Computed values

We ran r²SCAN+rVV10 shifted to the HSE06 gap on Ba<sub>2</sub>GeS<sub>4</sub> [P2<sub>1</sub>/m] and found that its photon energy hν at the 1 per micron onset of direct absorption is 3.52 eV, its calculated onset–gap separation (E<sub>onset</sub> − E<sub>gap</sub>) is 0.03 eV, its photon energy hν at the 10 per micron onset of direct absorption is 4.29 eV, its optical absorption coefficient for vertical transitions at a wavelength of 589 nm is 0.00 per μm and its theoretical maximum power conversion efficiency of a 0.5 μm thick solar cell from direct absorption is 1.1 %. We ran r²SCAN shifted to the HSE06 gap + SOC on CaBiO2I [Cmcm] and found that its photon energy hν at the 1 per micron onset of direct absorption is 3.77 eV, its calculated onset–gap separation (E<sub>onset</sub> − E<sub>gap</sub>) is 0.33 eV, its photon energy hν at the 10 per micron onset of direct absorption is 4.22 eV, its optical absorption coefficient for vertical transitions at a wavelength of 589 nm is 0.00 per μm and its theoretical maximum power conversion efficiency of a 0.5 μm thick solar cell from direct absorption is 0.4 %. When beta-BiB3O6 [P21/c] is calculated with r²SCAN shifted to the HSE06 gap + SOC, the photon energy hν at the 1 per micron onset of direct absorption is 4.79 eV, the calculated onset–gap separation (E<sub>onset</sub> − E<sub>gap</sub>) is 0.19 eV, the photon energy hν at the 10 per micron onset of direct absorption is 5.04 eV, the optical absorption coefficient for vertical transitions at a wavelength of 589 nm is 0.00 per μm and the theoretical maximum power conversion efficiency of a 0.5 μm thick solar cell from direct absorption is 0.0 %. When C<sub>12</sub>H<sub>12</sub>BiBr<sub>3</sub>N<sub>2</sub> [P-1] is calculated with r²SCAN+rVV10 shifted to the HSE06 gap, the photon energy hν at the 1 per micron onset of direct absorption is 4.08 eV, the calculated onset–gap separation (E<sub>onset</sub> − E<sub>gap</sub>) is 0.13 eV, the photon energy hν at the 10 per micron onset of direct absorption is 4.65 eV, the optical absorption coefficient for vertical transitions at a wavelength of 589 nm is 0.00 per μm and the theoretical maximum power conversion efficiency of a 0.5 μm thick solar cell from direct absorption is 0.0 %.